Calculated properties

## LuYCu2S4 (space group P3m1)
DFT (r2SCAN) results
low-frequency dielectric constant: 13.8

## LiNO3 (space group R-3c)
DFT (r2SCAN) results
low-frequency dielectric constant: 6.8